cobalt metastannate (CoSnO₃) in R3c was studied in r2SCAN+U, where its entropy of lattice vibrations at 50 K equals 4.0 J/(mol K), its entropy of lattice vibrations at 100 K equals 20.0 J/(mol K), its entropy of lattice vibrations at 200 K equals 59.0 J/(mol K), its entropy of lattice vibrations at 298 K equals 93.5 J/(mol K), its entropy of lattice vibrations at 600 K equals 169.0 J/(mol K) and its entropy of lattice vibrations at 1000 K equals 230.0 J/(mol K). AlPt₃Ca₂Si₄ in P4̄m2 was studied in r²SCAN, where its E above hull equals 20 meV per atom, its cohesion energy equals 5.26 eV per atom, its electronic DOS g(E_F) equals 0.35 per eV per atom, its unenhanced Sommerfeld coefficient γ equals 8.3 mJ/(mol K²), its ρ equals 7.65 g/cc and its spin-orbit-corrected formation energy per atom equals -0.900 eV per atom.